DFT results

r²SCAN gives LaRh2PdGa4 [R-3m] an absorption of a small sphere in water (400 to 700 nm) of 20 μm²/μm³ and an absorption of a small sphere in water (700 to 1350 nm) of 6.0 μm²/μm³.
r²SCAN predicts that V5P2N [Pbam] has an absorption of a small sphere in water (400 to 700 nm) of 12 μm²/μm³ and an absorption of a small sphere in water (700 to 1350 nm) of 3.5 μm²/μm³.
r²SCAN gives La2Pd3ZnSn4 [P-4m2] an absorption of a small sphere in water (400 to 700 nm) of 19 μm²/μm³ and an absorption of a small sphere in water (700 to 1350 nm) of 7.7 μm²/μm³.
r²SCAN gives Ag8Ga2Al3 [C2/m] an absorption of a small sphere in water (400 to 700 nm) of 13 μm²/μm³ and an absorption of a small sphere in water (700 to 1350 nm) of 3.9 μm²/μm³.
r²SCAN gives Zr6InBi2 [P-62m] an absorption of a small sphere in water (400 to 700 nm) of 15 μm²/μm³ and an absorption of a small sphere in water (700 to 1350 nm) of 4.0 μm²/μm³.
r²SCAN gives Ni2AuSe4 [P-1] an absorption of a small sphere in water (400 to 700 nm) of 24 μm²/μm³ and an absorption of a small sphere in water (700 to 1350 nm) of 8.1 μm²/μm³.
r²SCAN predicts that Au2Zn3 [Fdd2] has an absorption of a small sphere in water (400 to 700 nm) of 8.9 μm²/μm³ and an absorption of a small sphere in water (700 to 1350 nm) of 2.8 μm²/μm³.
r²SCAN predicts that YPdAl3 [Pnma] has an absorption of a small sphere in water (400 to 700 nm) of 15 μm²/μm³ and an absorption of a small sphere in water (700 to 1350 nm) of 6.2 μm²/μm³.
r²SCAN gives Ir2Si [Pnma] an absorption of a small sphere in water (400 to 700 nm) of 11 μm²/μm³ and an absorption of a small sphere in water (700 to 1350 nm) of 3.8 μm²/μm³.
r²SCAN predicts that Ca4Pt3Ge [Pmm2] has an absorption of a small sphere in water (400 to 700 nm) of 18 μm²/μm³ and an absorption of a small sphere in water (700 to 1350 nm) of 8.1 μm²/μm³.
r²SCAN gives TbFeSi [P4/nmm] an absorption of a small sphere in water (400 to 700 nm) of 19 μm²/μm³ and an absorption of a small sphere in water (700 to 1350 nm) of 6.7 μm²/μm³.
r2SCAN+rVV10 predicts that BaAgAuBi2 [P21/m] has an absorption of a small sphere in water (400 to 700 nm) of 16 μm²/μm³ and an absorption of a small sphere in water (700 to 1350 nm) of 6.9 μm²/μm³.
r²SCAN predicts that PtAgSb [F-43m] has an absorption of a small sphere in water (400 to 700 nm) of 29 μm²/μm³ and an absorption of a small sphere in water (700 to 1350 nm) of 3.1 μm²/μm³.
r²SCAN gives LaMg4Ag [P-62m] an absorption of a small sphere in water (400 to 700 nm) of 23 μm²/μm³ and an absorption of a small sphere in water (700 to 1350 nm) of 4.6 μm²/μm³.
r²SCAN gives Sc2SbSe [R-3m] an absorption of a small sphere in water (400 to 700 nm) of 15 μm²/μm³ and an absorption of a small sphere in water (700 to 1350 nm) of 12 μm²/μm³.
r²SCAN predicts that La2Ni4GaAs3 [P-4m2] has an absorption of a small sphere in water (400 to 700 nm) of 17 μm²/μm³ and an absorption of a small sphere in water (700 to 1350 nm) of 8.8 μm²/μm³.